Computed values

## monoclinic CaGeS$_2$ (No. 6)
SCAN+rVV10 results
formation energy per atom: -1.40 eV/atom